Simulation summary

## CsRb2HTe (space group #123)
r2SCAN + SOC results
ΔSO: 0.68 eV
VB spin splitting: 0.00 meV
spin-splitting parameter α of the valence band: 0.00 eV Å
CB spin splitting: 0.00 meV
conduction band spin splitting parameter αc: 0.00 eV Å